Simulation summary

[r2SCAN shifted to the HSE06 gap] In2SnS4 in Pnma: na(589 nm) = 3.29, n (E ∥ b, λ = 589 nm) = 3.40, refractive index nc at 589 nm = 3.36
[DFT (r2SCAN)] Mg2ZnSe2S in Cmc21: square root of the a-axis mean-square displacement of Mg at 298 K = 0.114 Å, √⟨u_b²⟩ of Mg at 298 K = 0.116 Å, rms displacement of Mg along c at 298 K = 0.125 Å, square root of the a-axis mean-square displacement of Zn at 298 K = 0.117 Å, √⟨u_b²⟩ of Zn at 298 K = 0.112 Å, rms displacement of Zn along c at 298 K = 0.115 Å
[r2SCAN and r2SCAN+rVV10] RhSF in P3m1: refractive index for light polarized perpendicular to the c axis = 3.336, nc = 2.015
[r2SCAN+rVV10] C8H15F6N2P in P21/m: electron effective mass m* = 7.70 m₀
[DFT (r2SCAN)] BiRh2O5 in Pnma: Re(ε) at 633 nm = 7.3, imaginary dielectric function ε2(633 nm) = 3.2
[a dielectric-dependent hybrid + spin-orbit coupling] junction between PbTi0.75Zr0.25O3 and SrSnO3, coherently strained to (001)-oriented SrSnO3 (remark: this method failed a lab check: barrier for electrons): Ec(SrSnO3) - Ec(PbZr0.25Ti0.75O3) = 0.225 eV
[r2SCAN+rVV10] CrRuSb6 in C2/m: ΔHf = -0.09 eV/atom
[hybrid DFT (HSE06)] SrPbGa4O8 in Imm2: calculated energy gap = 4.78 eV
[r2SCAN+rVV10] C16H14K2N6O5 in C2: elastic shear modulus = 5.3 GPa, modulus of elasticity = 14.2 GPa, Poisson's coefficient ν = 0.35, mass per unit volume = 1.68 g/cm3, incompressibility K = 15.1 GPa, Ranganathan–Ostoja-Starzewski anisotropy index = 3.0
[hybrid DFT (HSE06)] In2ZrI6 in R-3 (remark: doubtful: the run may have ended in a false, metastable or unconverged electronic or spin state): calculated energy gap = 1.95 eV
[DFT (r2SCAN)] YMg3Ag2 in P6/mmm: number of 4d electrons per yttrium atom in filled states = 2.3, normalized first moment of the occupied Y 4d projected density of states about EF = -1.45 eV, number of 4d electrons per silver atom in filled states = 9.8, normalized first moment of the occupied Ag 4d projected density of states about EF = -5.29 eV
[DFT (r2SCAN)] Pd4Au4Bi in I4/mmm: number of 4d electrons per palladium atom in filled states = 9.4, normalized first moment of the occupied Pd 4d projected density of states about EF = -2.39 eV, number of 5d electrons per gold atom in filled states = 9.7, normalized first moment of the occupied Au 5d projected density of states about EF = -4.30 eV, number of 6s electrons per bismuth atom in filled states = 1.8, normalized first moment of the occupied Bi 6s projected density of states about EF = -11.16 eV
[DFT (r2SCAN)] half-Heusler HoNiBi, 300 K: cutoff frequency for 50% of the phonon heat transport in 100 nm grains = 76 cm-1, cutoff frequency for 90% of the phonon heat transport in 100 nm grains = 122 cm-1
[hybrid DFT (HSE06)] Tl2U3WO12 in P-1: max. abs. magnetic moment per U atom (within atomic spheres) = 0.89 μB
[r2SCAN with HSE06 band edges] cotunnite-type CaH2 in Pnma, interstitial Cu: zero-phonon line energy E_ZPL for capture of a hole by the defect with charge -1 = 3.22 eV, E_rel (h⁺ capture at q = -1) = 0.97 eV, mean phonon energy ħω for hole capture at q = -1 = 79 meV, crossing-point barrier for nonradiative multiphonon hole capture by the center in charge state -1 = 1.30 eV, Eem (radiative h⁺ capture, initial charge -1) = 2.24 eV, free-to-bound emission linewidth at 300 K (hole capture in charge state -1) = 0.68 eV
[r2SCAN+U+rVV10] K2NiBr2Cl4 in I4/mmm: principal component of the electric field gradient at the chlorine site = 25.7 ×10²¹ V/m², EFG asymmetry parameter η at the Cl site = 0.00, magnitude of the Cl quadrupole coupling constant = 50.7 MHz, highest-frequency Cl NQR line = 25.4 MHz
[DFT (PBEsol)] Nb5Fe in P4/mmm, under biaxial strain of +0.8% in the (001) plane (remark: without LO-TO splitting): highest-frequency Γ mode without LO–TO splitting = 241 cm-1
[DFT (r2SCAN)] Ca2RhZn3 in R-3m: C11 = 111 GPa, C12 = 49.7 GPa, C13 = 52.8 GPa, C33 = 137 GPa, C44 = 37.1 GPa, C14 = 9.5 GPa
[DFT (r2SCAN)] LaNi2SnP in P4/nmm: modulus of elasticity = 96.1 GPa, Poisson's coefficient ν = 0.35, mass per unit volume = 7.45 g/cm3, incompressibility K = 110 GPa, ratio of bulk modulus to shear modulus = 3.09, speed of sound (longitudinal) = 4.59 km/s
[DFT (r2SCAN)] Ru2Si in I4/mmm: elastic shear modulus = 157 GPa, modulus of elasticity = 398 GPa, Poisson's coefficient ν = 0.27, mass per unit volume = 9.92 g/cm3, incompressibility K = 288 GPa, Ranganathan–Ostoja-Starzewski anisotropy index = 0.01 [expt.: Ru2Si (Pnma): density = 9.749 g/cm³ (X-ray)]
[r2SCAN+rVV10] C6H12CaO14P2 in P-1: E_above_hull = 133 meV atom⁻¹, cohesive energy = 4.79 eV/atom, mass per unit volume = 2.02 g/cm3
[HSE06+D3(BJ)] AlInSi2S6 in Cm, under uniaxial strain of +2.4% in the [100] direction, other dimensions fixed (remark: without LO-TO splitting): highest-frequency Γ mode without LO–TO splitting = 597 cm-1
[r2SCAN + spin-orbit coupling] VNi3Pt3 in P63/m: net spin magnetization = 0.27 T
[DFT (PBEsol)] Ti3SnO8 in Immm: ω_max(Γ) of the simulation cell = 775.1 cm-1
[r2SCAN+rVV10 with HSE06 band edges] C8H20Cl4N2Pb in P21/c, H-site vacancy (V_H), 4e Wyckoff site, (x, y, z) = (0.48, 0.71, 0.28) (remark: further charges may be stable; By its imaginary polar vibration the perfect crystal would distort at 0 K, and these numbers are for the undistorted form): (0/+) charge transition level above the VBM = 0.68 eV, (0/+) charge transition level below the CBM = 3.21 eV, (-/0) charge transition level above the VBM = 3.82 eV, (-/0) charge transition level below the CBM = 0.07 eV
[hybrid DFT (HSE06)] In2Al2NAs3 in Amm2, neutral As vacancy (site 2 of 2), 32-atom cell: N(E) within ~0.4 eV of EF = 0.068 states/eV per atom
[DFT (r2SCAN)] Pd2Au3 in P4/mmm: ΔHf = -0.07 eV/atom
[AM05] ZnSb2SeSCl2 in Cm: calculated energy gap = 1.04 eV
[r2SCAN+rVV10 shifted to the HSE06 gap] Tl4SiSe4 in C2/c: na(589 nm) = 3.66, n (E ∥ b, λ = 589 nm) = 3.82, RI (λ = 589 nm, ⊥ ab plane) = 3.93
[DFT (r2SCAN)] La4Cu6MnS10 in P-1, at 300 K: percentage ratio of third-order to harmonic forces under classical thermal sampling = 22, Γ_4ph as a percentage of Γ_total for heat-carrying phonons = 18, off-diagonal contribution to lattice thermal conductivity in percent = 36
[DFT (r2SCAN)] Mg6PdAu2 in P-3m1: absorptive part of the interband relative permittivity at 0.5 eV = 85, absorptive part of the interband relative permittivity at 0.75 eV = 37, absorptive part of the interband relative permittivity at 1 eV = 18, absorptive part of the interband relative permittivity at 1.25 eV = 19, absorptive part of the interband relative permittivity at 1.5 eV = 19, absorptive part of the interband relative permittivity at 2 eV = 20
[Stillinger-Weber (force field)] Cd4STe3 in Pmm2: lowest zone-center optical phonon frequency (negative if imaginary) = 58.51 cm-1